Computed values

Co3FeGeSi3 [#146] was studied in PBEsol (remark: another spin order may be lower), where its net moment equals 0.91 μB per formula unit.
Within r2SCAN, ZrNa2Se3 [#12] is found to have a net magnetic moment of 0.00 μB per formula unit.
BiCaCs [#189] was studied in HSEsol, where its magnetic moment per formula unit equals 0.00 μB.
BaTlOBr [#11] was studied in r²SCAN+rVV10, where its net magnetic moment equals 0.00 μB per formula unit.
Within OFR2, NiCeAs [#194] is found to have a net magnetic moment of 0.93 μB/formula unit.
Be2SiS4 [P21] was studied in r²SCAN+rVV10, where its net moment equals 0.00 μB per formula unit.
Within r2SCAN, CuNi2Ca4C5 [#12] is found to have a magnetic moment of 0.00 μB per formula unit.
Within r2SCAN, Pt4CoFe11 [#115] is found to have a total spin moment per formula unit of 36.3 μB.